When Ba3SrF8 [I4/mmm] is calculated with PBE0, the cell volume is 455.5 Å³ and the number of formula units Z is 2.
We ran PBE on Pb3SSe2 [P-3m1] and found that its conventional cell volume is 174.9 Å³ and its number of atoms in the cell is 6.
When GeSiO4 [I-4] is calculated with PBE+U, the cell volume is 179.7 Å³ and the number of formula units Z is 2.
When palladium silicide [P-62m] is calculated with PET-OMat (a learned potential that was trained on PBE), at its own relaxed structure and not DFT's, the volume of the conventional unit cell is 129.7 Å³, the number of atoms in the cell is 9 and the volume per atom is 14.41 Å³.
We ran r2SCAN+rVV10 on In2TeO5 [P-1] and found that its unit cell volume (Z = 2) is 241.3 Å³.
We ran r2SCAN+D3(BJ)-ATM on La4Lu2O9 [P-3m1] and found that its unit cell volume is 226.1 Å³ and its number of formula units Z is 1.
When InAlBN3 [P3m1] is calculated with rev-vdW-DF2, the conventional cell volume (Z = 2) is 123.4 Å³.
When Bi3SbTe6 [Pm] is calculated with PET-MAD-S 1.6+D3(BJ) (machine-learned potential), the unit cell volume is 345.1 Å³, the number of atoms in the cell is 10 and the volume per atom is 34.51 Å³.
When Ti4CoIr3Ge4 [Pm] is calculated with PBEsol, the cell volume (12 atoms) is 175.3 Å³.
When Mg2CdWO6 [Imm2] is calculated with PBEsol, the unit cell volume (20 atoms) is 297.5 Å³.
When Cd4SSeTe2 [R3m] is calculated with LDA, the unit-cell volume (hexagonal axes) is 709.6 Å³, the number of formula units Z is 3 and the volume per atom is 29.57 Å³.
We ran r2SCAN on AcCN2F [P21/m] and found that its volume of the unit cell (Z = 2) is 146.6 Å³ and its volume per atom is 14.66 Å³.
We ran r2SCAN on Pb5Ge4Si7 [Pm] and found that its unit cell volume is 415.1 Å³, its number of atoms in the cell is 16 and its volume per atom is 25.94 Å³.
When tantalum pentoxide [P2/m] is calculated with r2SCAN, the unit cell volume is 743.1 Å³ and the number of formula units Z is 8.
When KCoVO4 [R-3] is calculated with r2SCAN+U+rVV10, the volume of the conventional unit cell (hexagonal axes) is 631.7 Å³, the number of formula units Z is 6 and the volume per atom is 15.04 Å³.
When CaGeF6 [Fm-3m] is calculated with r2SCAN0, the volume of the conventional unit cell is 520.0 Å³ and the number of atoms in the cell is 32.
We ran SevenNet-l3i5+D3(BJ) (machine-learned potential) on InGaSe2 [R3m] and found that its cell volume (hexagonal axes) is 322.5 Å³ and its number of formula units Z is 3.
When RbNaF2 [R-3m] is calculated with r2SCAN+rVV10, the cell volume V (hexagonal axes) is 196.9 Å³ and the number of formula units Z is 3.
When CuPt2Ru2IrO12 [Cmmm] is calculated with r2SCAN, the cell volume is 379.1 Å³, the number of formula units Z is 2 and the volume per atom is 10.53 Å³.
We ran PET-OMat-S (machine-learned potential) on Ta2Zr2MoP5 [P-6m2] and found that its cell volume (Z = 1) is 166.0 Å³ and its volume per atom is 16.60 Å³.
When Ag2CuPO4 [P-1] is calculated with r2SCAN+rVV10, the conventional cell volume (80 atoms) is 1029 Å³.
We ran r2SCAN on Li16Cu32GaGe3Si12 [Im-3m] and found that its cell volume (128 atoms) is 1507 Å³.
We ran r2SCAN on Ni5Ga3Si2 [Cmcm] and found that its conventional cell volume is 490.4 Å³, its number of atoms in the cell is 40 and its volume per atom is 12.26 Å³.
We ran PBEsol on Pd2Cd [P63/mmc] and found that its cell volume V (Z = 2) is 96.82 Å³ and its volume per atom is 16.14 Å³.
We ran r2SCAN on SrLaMgSbO6 [Pc] and found that its volume of the unit cell is 253.4 Å³, its number of atoms in the cell is 20 and its volume per atom is 12.67 Å³.
We ran r2SCAN-L on Sr4NiPtCu2P4 [Imm2] and found that its unit cell volume (Z = 2) is 500.6 Å³.
We ran SevenNet-0 (machine-learned potential) on magnesium orthosilicate [I-42d] and found that its unit-cell volume is 326.7 Å³ and its number of atoms in the cell is 28.
When α-cadmium chromate is calculated with r2SCAN+rVV10, the volume of the unit cell is 335.8 Å³ and the number of formula units Z is 4.
When phenacite (beryllium silicate) is calculated with PBEsol, the cell volume (hexagonal axes) is 1114 Å³ and the number of atoms in the cell is 126.
We ran mBEEF on TiNbO4 [Cmmm] and found that its volume of the conventional unit cell (12 atoms) is 132.8 Å³.
When γ-HAlO2 [Cmc21] is calculated with LDA, the cell volume (Z = 4) is 119.7 Å³.
We ran r2SCAN on In6P4AsSb [P3m1] and found that its volume of the unit cell (Z = 1) is 332.2 Å³ and its volume per atom is 27.69 Å³.